Calculated properties

We ran r2SCAN+U on iron(II) selenate (space group Cmcm) and found that its ∂E$_g$/∂p is -14.1 meV/GPa, its calculated slope of E$_g$ versus the natural logarithm of volume is 0.85 eV, its calculated logarithmic volume derivative of the minimum direct bandgap is 0.79 eV, its logarithmic derivative of the magnetic moment with respect to volume is 0.03 and its bulk modulus (K) is 60.3 GPa. When 1L-Mo$_{0.25}$W$_{0.75}$S$_2$/1L-MoSTe is calculated with r2SCAN+rVV10 with HSE06 band edges (remark: this method failed a lab check: barrier for holes), the band offset VBM(MoSTe) − VBM(Mo$_{0.25}$W$_{0.75}$S$_2$) is 1.16 eV. We ran r2SCAN+rVV10 on Ba4GaN (space group C2/m) and found that its average Bader charge of Ba is 0.83 e, its average Bader charge of Ga is -1.46 e and its average Bader charge of N is -1.85 e. When SrBiCuOSe$_2$ (space group P2$_1$/m) is calculated with r2SCAN shifted to the HSE06 gap, the calculated offset of the absorption onset above the band gap is 0.10 eV, the photon energy hν at the 10 per micron onset of direct absorption is 2.21 eV, the direct optical absorption coefficient α at λ = 589 nm is 8.3 per μm and the ideal solar cell efficiency η (thickness L = 0.5 μm, direct absorption) is 21.4 %. When TiRhIrAl (space group F-43m) is calculated with r2SCAN meta-GGA, the CIE L* is 75, the CIELAB a* is 0.00, the CIE 1976 b* coordinate is 6 and the CIELAB chroma C* is 6. When AgAs2O6 (space group C2/c) is calculated with HSE06 hybrid DFT, the magnitude of the largest Ag magnetic moment within atomic spheres is 0.55 μB. We ran r2SCAN+rVV10 with HSE06 band edges on a V$_{Hg}$ center in silver tetraiodomercurate (space group P$\bar{4}$2m) (remark: further charges may be stable) and found that its unpaired-spin count for q = 0 is 0.00, its unpaired-spin count for q = -1 is 1 and its unpaired-spin count for q = -2 is 0.00. When MgMn$_2$V$_2$O$_8$ (space group Amm2) is calculated with r2SCAN+U, the phonon cutoff frequency is 971 cm-1, the frequency of the uppermost LO branch as q → 0 is 971 cm-1, the mean phonon frequency is 378 cm-1, the Debye temperature from the mean phonon frequency is 725 K, the largest phonon band gap is 119 cm-1 and the ZPE is 70.3 meV/atom. When ordered Zn$_{0.5}$Cd$_{0.5}$S$_{0.5}$Se$_{0.5}$ (space group Pmm2) is calculated with DFT (PBEsol), the volume is 23.4 Å³/atom. We ran r2SCAN meta-GGA on NdFe₂Si₂ (space group I4/mmm) and found that its shortest Fe–Si bond length is 2.42 Å and its shortest Nd–Si bond length is 3.06 Å. We ran r2SCAN meta-GGA on marcasite-type OsP2 (space group Pnnm) (at 600 K) and found that its κ$_L$ is 18 W m-1 K-1, its κ$_{lat}$ without phonon-isotope scattering is 18 W m-1 K-1, its lattice thermal conductivity κ$_L$ for 100 nm grains is 10 W m-1 K-1, its thermal diffusivity due to phonons is 6.8 mm²/s, its volumetric heat capacity at constant volume is 2.66 MJ/(m³ K) and its anharmonic phonon linewidth as a percentage of phonon frequency (weighted by heat capacity) is 1.1. We ran r2SCAN meta-GGA on Ag$_5$Al$_3$ (space group C2/m) and found that its ħω_max is 36 meV.